Formula & Space group & Theory & Result \\
\hline
Ni$_2$Mn$_3$O$_8$ & C2/m, no. 12 & r²SCAN+U+rVV10 & cell volume 255.8 Å³; number of formula units Z 2 \\
cubic HfO$_2$ & - & DFT-PBE & unit cell volume 130.5 Å³; number of atoms in the cell 12; volume per atom 10.88 Å³ \\
Sn$_2$HfTiO$_6$ & Amm2, no. 38 & PW91 & volume of the unit cell 278.4 Å³; number of atoms in the cell 20 \\
TiAg$_4$ & I4/m, no. 87 & SevenNet-l3i5 (machine-learned potential) & unit-cell volume 176.3 Å³; number of formula units Z 2; volume per atom 17.63 Å³ \\